Simulation summary

hexagonal NbNiCuAl (P-6m2) by PBEsol+DMFT => γel 5.472 mJ/(mol K²)
tetragonal MgBeTe2 (I-42d) by r2SCAN+rVV10, harmonic => first phonon band gap edge ratio from r2SCAN (upper/lower, 1 when there is no gap) 1.62, DFT-r2SCAN zero point energy 39.8 meV per atom, S_vib(298 K, r2SCAN) 128.8 J/(mol K)
Ta2Ti3C5 (Immm), (001) surface, 7.7 Å film by PBEsol+DMFT => γel 8.96 mJ/(mol K²)
La5In2Sn2 (Cmce) by r2SCAN => E above hull 73 meV per atom, cohesive energy (E_coh) 4.15 eV per atom, DOS(EF) 0.90 per eV per atom, bare Sommerfeld coefficient 18.99 mJ/(mol K²), density ρ 6.33 g cm⁻³, ΔEf with SOC -0.718 eV per atom
(100)-oriented monoclinic TiMoSi4 surface (C2/m), t_film = 13.5 Å by PBEsol+DMFT => γel 9.264 mJ/(mol K²)
hexagonal CaCo3Ge2 (P6/mmm) by r2SCAN => E above hull 140 meV per atom, cohesive energy (E_coh) 4.20 eV per atom, DOS(EF) 0.42 per eV per atom, bare Sommerfeld coefficient 5.94 mJ/(mol K²), density ρ 6.79 g cm⁻³
TiSe (P-6m2) by PBEsol+DMFT => γel 1.014 mJ/(mol K²)
monoclinic La2RhGa3 (Cm) by r2SCAN => E above hull 83 meV per atom, cohesive energy (E_coh) 4.41 eV per atom, DOS(EF) 0.63 per eV per atom, bare Sommerfeld coefficient 8.94 mJ/(mol K²), density ρ 7.27 g cm⁻³
tetragonal YPdB4 (I4/mmm) by r2SCAN => E above hull 34 meV per atom, cohesive energy (E_coh) 6.07 eV per atom, DOS(EF) 0.22 per eV per atom, bare Sommerfeld coefficient 3.06 mJ/(mol K²), density ρ 6.00 g cm⁻³
orthorhombic Zr2Zn2Ga (Cmmm) by r2SCAN => E above hull 67 meV per atom, cohesive energy (E_coh) 3.88 eV per atom, DOS(EF) 0.43 per eV per atom, bare Sommerfeld coefficient 5.05 mJ/(mol K²), density ρ 7.24 g cm⁻³
rhombohedral CaGdO2 (R-3m) by r2SCAN => E above hull 111 meV per atom, cohesive energy (E_coh) 6.00 eV per atom, DOS(EF) 0.26 per eV per atom, bare Sommerfeld coefficient 2.48 mJ/(mol K²), density ρ 6.75 g cm⁻³
HfTiAu2 (C2/m) by PBEsol+DMFT => γel 26.944 mJ/(mol K²)
C18H8N4Se2Te2 (P-1) by r2SCAN+rVV10 => E above hull 453 meV per atom, cohesive energy (E_coh) 5.17 eV per atom, DOS(EF) 0.05 per eV per atom, bare Sommerfeld coefficient 4.1 mJ/(mol K²), density ρ 2.60 g cm⁻³, ΔEf with SOC 0.330 eV per atom
hexagonal ZrFe6Sn6 (P6/mmm) by r2SCAN => E above hull 59 meV per atom, cohesive energy (E_coh) 4.14 eV per atom, DOS(EF) 0.23 per eV per atom, bare Sommerfeld coefficient 7.0 mJ/(mol K²), density ρ 8.50 g cm⁻³, ΔEf with SOC -0.040 eV per atom
non-crystalline 39.1Ta2O5·43.8HfO2·17.2Al2O3 by r2SCAN+rVV10 (remark: a learned potential made the glass) => vibrational entropy S_vib at room temperature 2.29 k_B per atom, phonon zero-point energy 74.4 meV per atom
(100)-oriented tetragonal SrTiIr surface (P4/nmm), t_film = 6.4 Å by PBEsol+DMFT => γel 8.403 mJ/(mol K²)